Task: estimate the MACE-MPA-0 (machine-learned potential) result for CoWP (Pnma, No. 62).
Answer: unit cell volume (Z = 4) 143.6 Å³

Task: estimate the DFT (r2SCAN) result for La3Pd3Al8 (Immm, No. 71).
Answer: unit cell volume (28 atoms) 568.1 Å³ and volume per atom 20.29 Å³

Task: estimate the DFT-PBEsol result for Fe2CoNi2 (I4mm).
Answer: unit cell volume 107.3 Å³ and number of formula units Z 2

Task: estimate the MACE-MPA-0 (machine-learned potential) result for dititanium carbide (P-3m1, No. 164).
Answer: unit cell volume (Z = 1) 39.78 Å³

Q: What does PET-OMAD-S+D3(BJ) (machine-learned potential) give for mercury difluoride (Pnma, No. 62)?
A: The unit cell volume is 151.7 Å³ and the number of atoms in the cell is 12.

Q: What does SevenNet-0 (machine-learned potential) give for HfZrN2 (P4/mmm)?
A: The unit cell volume (4 atoms) is 47.99 Å³.

Task: estimate the DFT (LDA) result for diantimony tritelluride (C2/m, No. 12).
Answer: unit cell volume (Z = 4) 621.8 Å³ and volume per atom 31.09 Å³

Task: estimate the SevenNet-l3i5 (machine-learned potential) result for YTiCu5Pd (Pmm2, No. 25).
Answer: unit cell volume (Z = 1) 120.5 Å³ and volume per atom 15.06 Å³

Q: What does DFT (r2SCAN) give for wurtzite GaN (P63mc)?
A: The unit cell volume is 45.72 Å³ and the number of formula units Z is 2.

Q: What does DFT (r2SCAN) give for FrRbK2Br2Cl2 (P2/m, No. 10)?
A: The unit cell volume (Z = 1) is 308.3 Å³ and the volume per atom is 38.53 Å³.

Task: estimate the PET-OMat-S (machine-learned potential) result for Cr2Co3Ni3 (Fmmm, No. 69).
Answer: unit cell volume (Z = 4) 348.8 Å³

Q: What does DFT-PBEsol give for Pr2Fe2O3Se2 (I4/mmm, No. 139)?
A: The unit cell volume (18 atoms) is 277.7 Å³.

Q: What does SevenNet-0+D3(BJ) (machine-learned potential) give for Sr2ZrPbO6 (Pmm2, No. 25)?
A: The unit cell volume (10 atoms) is 150.8 Å³ and the volume per atom is 15.08 Å³.

Q: What does DFT-PBE give for SnGeSe2 (Cm)?
A: The unit cell volume is 211.2 Å³ and the number of atoms in the cell is 8.

Q: What does DFT (r2SCAN) give for TaNi3Si5 (Imm2)?
A: The unit cell volume is 249.0 Å³ and the number of atoms in the cell is 18.

Task: estimate the r²SCAN+rVV10 result for C2H6BF4N5 (P-1, No. 2).
Answer: unit cell volume 321.1 Å³ and number of atoms in the cell 36